- Ir4MgSr2Sb3 (space group P-4m2): r2SCAN N_4d(EF) of Sr in states/(eV·Sr atom) 0.55, N_5d(EF) of Ir in states/(eV·Ir atom) 0.70, N_5s(EF) of Sb in states/(eV·Sb atom) 0.029, N_5p(EF) of Sb in states/(eV·Sb atom) 0.60
- MnV5 (space group Imma): r2SCAN N_3d(EF) of V in states/(eV·V atom) 1.00, N_3d(EF) of Mn in states/(eV·Mn atom) 0.50
- ZnIr2ZrLa (space group I-4m2): r2SCAN N_5d(EF) of La in states/(eV·La atom) 0.58, N_4f(EF) of La in states/(eV·La atom) 0.068, N_4d(EF) of Zr in states/(eV·Zr atom) 0.72, N_5d(EF) of Ir in states/(eV·Ir atom) 0.24, N_3d(EF) of Zn in states/(eV·Zn atom) 0.010
- Ru5MnSc2Si2 (space group P4/mbm): r2SCAN N_3d(EF) of Sc in states/(eV·Sc atom) 0.31, N_3d(EF) of Mn in states/(eV·Mn atom) 0.41, N_4d(EF) of Ru in states/(eV·Ru atom) 0.86, N_3p(EF) of Si in states/(eV·Si atom) 0.15
- Ir12HfSc3 (space group P4/mmm): r2SCAN N_3d(EF) of Sc in states/(eV·Sc atom) 0.60, N_5d(EF) of Hf in states/(eV·Hf atom) 0.52, N_5d(EF) of Ir in states/(eV·Ir atom) 0.96
- WTi (space group Amm2): r2SCAN N_3d(EF) of Ti in states/(eV·Ti atom) 1.05, N_5d(EF) of W in states/(eV·W atom) 0.54
- Ni5MnSe (space group P4/mmm): r2SCAN N_3d(EF) of Mn in states/(eV·Mn atom) 0.063, N_3d(EF) of Ni in states/(eV·Ni atom) 0.52, N_4p(EF) of Se in states/(eV·Se atom) 0.12
- Y4CSe (space group C2/c): r2SCAN N_4d(EF) of Y in states/(eV·Y atom) 0.72, N_2p(EF) of C in states/(eV·C atom) 0.081, N_4p(EF) of Se in states/(eV·Se atom) 0.039